Simulation summary

According to r²SCAN, tetragonal Ba2SmCu3O6 in P4/mmm, tetragonal has an elastic modulus c11 of 228 GPa, an elastic modulus c12 of 106 GPa, an elastic modulus c13 of 54.6 GPa, an elastic modulus c33 of 125 GPa, an elastic modulus c44 of 27.6 GPa and an elastic modulus c66 of 82.9 GPa.

At the r²SCAN level, type-I clathrate Sn in Pm-3n, cubic shows an elastic modulus c11 of 64.7 GPa, an elastic modulus c12 of 23.6 GPa and an elastic modulus c44 of 21.5 GPa.